triclinic InGa<sub>7</sub>O<sub>12</sub> (P-1, No. 2), temperature: 600 K | r²SCAN | cubic force at classical thermal amplitudes (% of harmonic) 21 | percentage share of four-phonon interactions in the scattering of heat-conducting phonons 7
monoclinic Ba<sub>6</sub>OSe<sub>3</sub>S<sub>2</sub> (C2/m, No. 12) | r2SCAN+rVV10 | hole effective mass at 7° from the normal to the bc plane 0.72 m₀ | hole mass along the b-axis 1.2 m₀ | m<sub>h</sub> at 7° to [001] 1.5 m₀
Pd7Al2Sn (I4/mmm) | r²SCAN | ρλ along the worst axis 17.9 ×10⁻¹⁶ Ω m²
P4/mmm MnPt(110)/Pnnm CuSe<sub>2</sub>(010) stack | r2SCAN+rVV10 | interfacial work of separation 2.16 J/m2 | shortest nearest-neighbor distance across the interface 2.47 Å | contact potential difference Φ(MnPt) − Φ(CuSe<sub>2</sub>) -0.65 eV
hexagonal SrScIn (P6<sub>3</sub>/mmc, No. 194) | r²SCAN | λ at the reflectance dip 480 nm | reflectivity at the dip wavelength 38 %
SrFeCr2O8 (P-3m1), +2% uniaxial strain along [11-20], other dimensions held | r²SCAN | avg. NN distance r<sub>NN</sub> 1.759 Å | min. O–1NN distance 1.620 Å | distance from oxygen to the furthest atom in its first coordination sphere 1.670 Å
Ba2HfSe3S (Immm) | r2SCAN+rVV10 shifted to the HSE06 gap | long-wavelength limit of the optical refractive index n<sub>∞</sub> 2.61 | high-frequency relative permittivity 6.83 | RI at 589 nm 2.96 | zero-frequency electronic birefringence Δn(0) 0.044 | birefringence (λ = 589 nm) 0.097 | direct absorption onset at α = 1 μm⁻¹ 1.64 eV
chalcopyrite AgAlSe<sub>2</sub>, neutral silver vacancy, in the silver-rich limit | r²SCAN | formation energy E<sub>f</sub> 0.93 eV
MnPd2 (Pnma) | r2SCAN, from the optical spectrum | ħω_p (Drude) 3.79 eV
Sr5Bi2Te2S6 (P-3m1) | HSE06+SOC | number density of carriers of each sign without doping at 300 K 5.6e+13 cm⁻³ | number density of carriers of each sign without doping at 600 K 4.8e+16 cm⁻³ | number density of carriers of each sign without doping at 900 K 6.1e+17 cm⁻³
I4/mmm MoSi<sub>2</sub>(001)/R3m InGaZnO<sub>4</sub>(11-20) stack | r2SCAN+rVV10 (remark: this method failed a lab check: work of separation) | interfacial work of separation 2.31 J/m2
Si–Ge<sub>0.6875</sub>Si<sub>0.3125</sub> heterointerface (substrate: Si(001)) | HSE06+SOC | conduction band discontinuity ΔE<sub>c</sub> (positive if higher in Ge0.6875Si0.3125) 0.244 eV | valence band discontinuity ΔE<sub>v</sub> (positive if higher in Si) -0.716 eV | computed energy gap of Si 1.123 eV | computed energy gap of Ge0.6875Si0.3125 0.651 eV
tetragonal LaRh<sub>2</sub>Zn<sub>4</sub> (P4<sub>2</sub>/mnm, No. 136) | r²SCAN | occupation n_3d per Zn atom 10 | normalized first moment of the occupied Zn 3d projected density of states about E<sub>F</sub> -7.34 eV
W6RuPt (Pm-3) | r²SCAN | bulk modulus B 318 GPa
tetragonal Ag<sub>2</sub>MgGeS<sub>4</sub> (I-4, No. 82), fluorine at the sulfur position, at the allowed chemical potentials that minimize its formation energy | r2SCAN with HSE06 band edges (remark: further charges may be stable) | E<sub>form</sub> at the VBM (q = +1) 0.53 eV | E<sub>form</sub> at the VBM (q = -1) 3.65 eV
α-cristobalite GeO2 (P41212), +1.6% biaxial strain in the (100) plane | HSE | computed electronic band gap 5.54 eV [experimental value: unstrained GeO2 (rutile, P42/mnm): band gap 4.68 eV]
orthorhombic Sr<sub>2</sub>MnAs<sub>2</sub> (Ibam, No. 72) | r2SCAN+rVV10 | elastic stiffness constant C<sub>44</sub> 25.0 GPa | elastic stiffness constant C<sub>55</sub> 35.1 GPa | elastic stiffness constant C<sub>66</sub> 25.8 GPa
(10-10) hexagonal Hf<sub>3</sub>Zr<sub>2</sub>Ge<sub>3</sub> surface (P6<sub>3</sub>/mcm, No. 193) | r²SCAN | surface energy γ 1.83 J/m2
Ni(001)/Pb-terminated PbTiO<sub>3</sub>(100) | r2SCAN+rVV10 | equilibrium interface separation d<sub>eq</sub> 2.12 Å
monoclinic Gd<sub>2</sub>MoO<sub>6</sub> | r²SCAN | energy above the convex hull 0.0 meV per atom | energy of cohesion 6.56 eV per atom | volumetric mass density 7.06 g/cm^3
TlEuS2 (R-3m) | r2SCAN+rVV10 | elastic stiffness constant C<sub>11</sub> 81.1 GPa | elastic stiffness constant C<sub>12</sub> 26.2 GPa | elastic stiffness constant C<sub>13</sub> 32.4 GPa | elastic stiffness constant C<sub>33</sub> 61.3 GPa | elastic stiffness constant C<sub>44</sub> 25.3 GPa | elastic stiffness constant C<sub>14</sub> 9.9 GPa
trigonal K<sub>2</sub>PtC<sub>2</sub> (P-3m1, No. 164) | HSE | computed minimum direct band gap 1.66 eV
(100) dittmarite-type NH<sub>4</sub>CoPO<sub>4</sub>·H<sub>2</sub>O surface, outermost layer O, subsurface 2 H | r2SCAN+U+rVV10 | surface energy γ 0.64 J/m2
cubic Nb<sub>9</sub>Mo<sub>7</sub> (Pm-3m, No. 221) | r²SCAN | bulk modulus B 218 GPa